Calculated properties

Formula	Symmetry	Functional	Average interband ε₂ between 800 and 2500 nm
CuAg2	P4/nmm, #129	r2SCAN	5.5